DFT results

At the DFT-PBEsol level, rhombohedral Mg3BeSTe3 (space group R3m, rhombohedral) shows a theoretical direct gap E_g,dir of 1.805 eV.

At the DFT (r2SCAN) level, cubic Sr2ErReO6 (space group Fm-3m, cubic) shows a C_abs/V of a small sphere in water (400–700 nm) of 0.15 μm²/μm³ and a C_abs/V of a small sphere in water (700–1350 nm) of 1.9 μm²/μm³.

At the r2SCAN with HSE06 band edges level, Mn_Ge in monoclinic TlAlGeS3 (space group P2_1/m, monoclinic) (remark: further charges may be stable) shows an emission FWHM at 300 K for hole capture in charge state -2 of 0.32 eV.

At the DFT (r2SCAN) level, Y3WB7 (space group Cmcm) shows a first-neighbor distance r(B–B) of 1.81 Å, a nearest-neighbour bond length d(W–B) of 2.33 Å and a nearest-neighbour bond length d(Y–B) of 2.65 Å.

At the DFT (r2SCAN) level, cubic VMnRu2 (space group Fm-3m, cubic) shows a CIELAB lightness L* of 84, a redness (a*) of -2, a CIELAB b* of -2 and a colour coordinate C* (CIELAB) of 2.

At the r2SCAN+U level, γ-copper pyrovanadate shows a magnetic moment per atom of 0.0 μB/atom.

According to r2SCAN + spin-orbit coupling, rhombohedral titanium disulfide (space group R-3m, rhombohedral) (remark: The undoped crystal's own electrons and holes change the coefficient by 10 μV/K or more up to 10¹⁹ per cm³ at 300 K, up to 10²⁰ at 600 K and up to 10²⁰ at 900 K, and the second set's often at heavier doping and lower temperature too. Those values hang on the gap, and on giving electrons and holes the same relaxation time. r2SCAN usually makes a gap too narrow. HSE06 gives these bands a gap of 0.61 eV) has an intrinsic electrical conductivity divided by the relaxation time at 300 K of 0.28 ×10¹⁸ per Ω m s, an intrinsic electrical conductivity divided by the relaxation time at 600 K of 3.0 ×10¹⁸ per Ω m s and an intrinsic electrical conductivity divided by the relaxation time at 900 K of 8.6 ×10¹⁸ per Ω m s.

According to DFT-PBEsol, Th3P4-type zirconium(IV) nitride ((001) plane strained biaxially by -2%) has a lowest zone-centre optic mode frequency (negative when imaginary) of 150.5 cm^-1.

At the DFT (r2SCAN) level, Tb2Fe3Al (space group P63/mmc) shows a density of 8.13 g/cm³, an energy above the convex hull of competing phases of 40 meV per atom and a Fermi-level density of states of 0.68 per eV per atom.

At the r2SCAN+rVV10 level, W(110) on SrO(001) (rock salt structure) (remark: this method failed a lab check: a work of adhesion's change between two substrates) shows a work of separation W_sep of 1.25 J/m^2, a work of adhesion (limited to the metal's work of cohesion) of 1.25 J/m^2 and a Young contact angle θ_Y of 133 °.

At the r2SCAN+rVV10 with HSE06 band edges level, V_Se in orthorhombic Ba2AlSbSe5 (space group Cmc2_1, orthorhombic) (Wyckoff site 4a, x = 0, y = 0.29, z = 0.01) (remark: further charges may be stable) shows a ZPL of the conduction-band-to-defect transition (initial charge state +1) of 0.99 eV, a reorganisation energy λ for electron capture by a centre of charge +1 of 0.58 eV, an average vibrational quantum for electron capture by a centre of charge +1 of 16 meV, a lower limit of the Huang-Rhys parameter for electron capture at q = +1 of 36.2, a classical ΔE_b for nonradiative electron capture at charge +1 of 0.07 eV and a peak emission energy E_em for electron capture at charge +1 (if radiative) of 0.41 eV.

At the r2SCAN+U level, orthorhombic K2CuNiO4 (space group Pmn2_1, orthorhombic) shows an E_f of -1.2 eV atom⁻¹.

At the hybrid DFT (HSE06) level, a (110) slab of orthorhombic Sr2Fe3O3Se2 (space group Pbam, orthorhombic) (terminated by SrSe over O, from the bulk band edges) shows a surface ionization potential (IP) of 4.2 eV.

At the r2SCAN with HSE06 band edges level, N_O in triclinic ordered Hf0.875Zr0.125O2 (space group P1, triclinic) (Wyckoff site 1a, x = 0.68, y = 0.43, z = 0.3) (remark: further charges may be stable) shows an emission FWHM at 300 K for electron capture in charge state 0 of 0.69 eV.

At the DFT (r2SCAN) level, tetragonal Pd4Si (space group P4/nbm, tetragonal) shows a stiffness coefficient c11 of 248 GPa, a stiffness coefficient c12 of 151 GPa, a stiffness coefficient c13 of 134 GPa, a stiffness coefficient c33 of 213 GPa, a stiffness coefficient c44 of 24.7 GPa and a stiffness coefficient c66 of 64.5 GPa.

According to hybrid DFT (HSE06), CeCu3Mn4O12 (space group Im-3) has a magnitude of the largest Mn magnetic moment within atomic spheres of 3.12 μB and a magnitude of the largest Cu magnetic moment within atomic spheres of 0.72 μB.

At the r2SCAN+rVV10 shifted to the HSE06 gap level, B2F4 (space group P21/c) shows a refractive index extrapolated to infinite wavelength of 1.41, an electronic dielectric constant of 1.99, a n at 589 nm of 1.42, a Δn (long-wavelength limit) of 0.047, a birefringence value (Δn) at λ = 589 nm of 0.048 and an Abbe's number of 77.

At the DFT (r2SCAN) level, GeNb4Se8 (space group P63/mmc) shows a number of 4s electrons per germanium atom in filled states of 1.9, an occupied Ge 4s band center relative to the Fermi level of -7.02 eV, a number of 4p electrons per germanium atom in filled states of 1.9, a number of 4d electrons per niobium atom in filled states of 4.1, an occupied Nb 4d band center relative to the Fermi level of -2.58 eV and a number of 4p electrons per selenium atom in filled states of 4.3.

At the mBEEF level, rhombohedral SrBiFeNbO6 (space group R3, rhombohedral) ((0001) plane strained biaxially by -1.5%) shows a magnetic moment per atom of 0.4 μB/atom.

At the r2SCAN+rVV10 level, monoclinic Ba2GaSnP (space group P2_1/m, monoclinic) (T = 600 K) shows a frequency below which phonons contribute 50% of κ_L in 100 nm grains of 44 cm^-1 and a frequency below which phonons contribute 90% of κ_L in 100 nm grains of 82 cm^-1.

At the DFT (r2SCAN) level, amorphous Zr50Cu50 (remark: a learned potential made the glass; this method failed its lab check) shows a κ_total at 300 K of 4.93 W/(m·K), a 300 K electronic heat conductivity λ_e of 4.30 W/(m·K) and a vibrational thermal conductivity κ_vib (300 K) of 0.64 W/(m·K).

At the hybrid DFT (HSE06) level, trigonal silicon carbide (space group P3m1, trigonal) shows a theoretical E_g^dir of 3.86 eV and a bandgap calculated with spin–orbit coupling (SOC) of 2.63 eV. As measured, SiC (3C, F-43m) has a smallest direct gap of 6.0 eV (298 K). As measured, SiC (α, P63mc) has a band gap of 3.0 eV (300 K).

At the DFT (r2SCAN) level, a (011) slab of wolframite-type gallium tantalate (terminated by O over Ga) shows a directionally averaged tensile surface stress of 0.3 N/m.

At the r2SCAN+rVV10 level, 1T-SnSeS shows an rms atomic displacement of tin per Cartesian direction at 298 K of 0.111 Å, an rms atomic displacement of selenium per Cartesian direction at 298 K of 0.110 Å and an rms atomic displacement of sulfur per Cartesian direction at 298 K of 0.111 Å.